monolayer HfS2 on CuZn(110)
functional: r²SCAN+rVV10
unrelaxed work of separation: 0.488 J/m²
spacing: 2.761 Å
work function of the contact: 4.776 eV
change of vacuum level on adding the sheet: 0.334 eV

monolayer PtS2 on TaS2
functional: r²SCAN+rVV10
unrelaxed work of separation: 0.280 J/m²
spacing: 3.24 Å
work function of the contact: 6.13 eV
change of vacuum level on adding the sheet: -0.176 eV

monolayer h-BN on Ga(010)
functional: r²SCAN+rVV10
unrelaxed work of separation: 0.220 J/m²
spacing: 3.798 Å
work function of the contact: 4.820 eV

Co(10$\bar{1}$0)/ML MoS$_{2}$
functional: r²SCAN+rVV10
unrelaxed work of separation: 1.38 J/m²
spacing: 1.94 Å
work function of the contact: 4.82 eV
change of vacuum level on adding the sheet: 0.0569 eV

TaS$_{2}$/ML antimonene
functional: r²SCAN+rVV10
unrelaxed work of separation: 0.313 J/m²
spacing: 3.26 Å
work function of the contact: 6.11 eV
change of vacuum level on adding the sheet: -1.01 eV

monolayer BiOCl on Ti3C2Cl2
functional: r²SCAN+rVV10
unrelaxed work of separation: 0.231 J/m²
spacing: 3.16 Å
work function of the contact: 4.51 eV
change of vacuum level on adding the sheet: 0.0834 eV

NbS$_{2}$/ML HfSe$_{2}$
functional: r²SCAN+rVV10
unrelaxed work of separation: 0.272 J/m²
spacing: 3.30 Å
work function of the contact: 6.290 eV
change of vacuum level on adding the sheet: -0.368 eV

TiTe$_{2}$/ML ZrS$_{3}$
functional: r²SCAN+rVV10
unrelaxed work of separation: 0.272 J/m²
spacing: 3.54 Å
work function of the contact: 4.91 eV
change of vacuum level on adding the sheet: 0.0103 eV